DFT results

rhombohedral Ge₂Se₃ in R3̄m, #166 was studied in rev-vdW-DF2, where its unit cell volume (hexagonal axes, 15 atoms) equals 334.6 Å³.